With r²SCAN, we obtain for As2MnW (Pmn2_1) a minimum manganese–arsenic bond distance d_min of 2.48 angstrom and a minimum tungsten–arsenic bond distance d_min of 2.48 angstrom.
Calculations on Ba2FO3Sc (P4/nmm) with r²SCAN yield a minimum scandium–oxygen bond distance d_min of 2.00 angstrom, a minimum scandium–fluorine bond distance d_min of 2.54 angstrom and a minimum barium–oxygen bond distance d_min of 2.64 angstrom.
Calculations on Cu2Pd9Zr (P4/mmm) with r²SCAN yield a minimum palladium–copper bond distance d_min of 2.68 angstrom, a minimum Pd–Pd interatomic distance of 2.72 angstrom and a minimum zirconium–palladium bond distance d_min of 2.78 angstrom.
Calculations on Au3La4Rh (Pmm2) with r²SCAN yield a minimum lanthanum–rhodium bond distance d_min of 2.64 angstrom, a minimum Au–Au interatomic distance of 3.06 angstrom, a minimum lanthanum–gold bond distance d_min of 3.06 angstrom and a minimum rhodium–gold bond distance d_min of 3.13 angstrom.
Calculations on vanadyl molybdate (VMoO5) (Cm) with r2SCAN+U+rVV10 yield a minimum vanadium–oxygen bond distance d_min of 1.59 angstrom and a minimum molybdenum–oxygen bond distance d_min of 1.69 angstrom.
With r²SCAN, we obtain for SrCa3Cu (P21/m) a minimum Cu–Cu interatomic distance of 2.49 angstrom, a minimum calcium–copper bond distance d_min of 2.93 angstrom and a minimum strontium–calcium bond distance d_min of 3.94 angstrom.
With r²SCAN, we obtain for Ga16Hf6Ru7 (Fm-3m) a minimum ruthenium–gallium bond distance d_min of 2.51 angstrom and a minimum hafnium–gallium bond distance d_min of 2.78 angstrom.
Calculations on F3Mg3N (Pm-3m) with r²SCAN yield a minimum magnesium–fluorine bond distance d_min of 2.10 angstrom and a minimum magnesium–nitrogen bond distance d_min of 2.10 angstrom.
Calculations on C17H19MnO2 (P-1) with r2SCAN+rVV10 yield a minimum hydrogen–carbon bond distance d_min of 1.08 angstrom, a minimum carbon–oxygen bond distance d_min of 1.16 angstrom, a minimum C–C interatomic distance of 1.42 angstrom and a minimum manganese–carbon bond distance d_min of 1.75 angstrom.
With r2SCAN+rVV10, we obtain for FeTe4V (Pmn2_1) a minimum iron–tellurium bond distance d_min of 2.56 angstrom and a minimum vanadium–tellurium bond distance d_min of 2.62 angstrom.
Calculations on C12H13N2O8V (P-1) with r2SCAN+rVV10 yield a minimum hydrogen–oxygen bond distance d_min of 0.97 angstrom, a minimum nitrogen–hydrogen bond distance d_min of 1.06 angstrom, a minimum hydrogen–carbon bond distance d_min of 1.08 angstrom, a minimum carbon–oxygen bond distance d_min of 1.22 angstrom, a minimum nitrogen–carbon bond distance d_min of 1.33 angstrom and a minimum vanadium–oxygen bond distance d_min of 1.61 angstrom.
Calculations on Zr4Ag (C2/m) with r²SCAN yield a minimum zirconium–silver bond distance d_min of 2.97 angstrom.
Calculations on Ti4PdZn3 (Pmma) with r²SCAN yield a minimum titanium–zinc bond distance d_min of 2.76 angstrom and a minimum palladium–zinc bond distance d_min of 2.77 angstrom.
Calculations on Ge2IrMg8 (C2/m) with r²SCAN yield a minimum magnesium–iridium bond distance d_min of 2.66 angstrom and a minimum magnesium–germanium bond distance d_min of 2.76 angstrom.
With r2SCAN+rVV10, we obtain for K2(SH)I (P21/m) a minimum hydrogen–sulfur bond distance d_min of 1.35 angstrom, a minimum potassium–sulfur bond distance d_min of 3.21 angstrom and a minimum potassium–iodine bond distance d_min of 3.40 angstrom.
With r²SCAN, we obtain for Ag6SeSF2 (P1) a minimum silver–fluorine bond distance d_min of 2.26 angstrom, a minimum silver–sulfur bond distance d_min of 2.41 angstrom and a minimum silver–selenium bond distance d_min of 2.57 angstrom.